DFT results

monoclinic ZrVC in #11 / r2SCAN / unit cell volume (Z = 2) 85.76 Å³ / volume per atom 14.29 Å³